DFT results

r²SCAN gives CuScOS (P222₁, orthorhombic) a formation energy of -2.05 eV/atom.
PET-OMat-S (machine-learned potential) gives Ti3NbRu (R3m) a formation energy of -0.29 eV/atom.
r²SCAN gives Sc₂Ru₄Al₃ (P3̄m1, trigonal) a formation energy of -0.64 eV/atom.
r²SCAN predicts that antiperovskite Sc₃InN has a formation energy of -1.27 eV/atom.
r²SCAN gives Ba2Sn3Ge2 (C2/m) a formation energy of -0.50 eV/atom.
r2SCAN+rVV10 predicts that Tl2SnS3 (C2/m) has a formation energy of -0.50 eV/atom.
r2SCAN+U gives PbMnF4 (C2/c) a formation energy of -2.75 eV/atom.
r²SCAN predicts that LiGaTi₂O₆ (R3, rhombohedral) has a formation energy of -2.86 eV/atom.
GGA-PBEsol predicts that Cd2Zn2SeTe3 (Amm2) has a formation energy of -0.42 eV/atom.
r²SCAN predicts that AuGa2 (Fm-3m) has a formation energy of -0.23 eV/atom.
WC gives Cd3HgZn4S8 (R3m) (remark: doubtful: it includes the strain energy of another functional's geometry) a formation energy of -0.62 eV/atom.
r²SCAN gives Cs₁₂K₃Au₄ (Im3̄m, cubic) a formation energy of -0.13 eV/atom.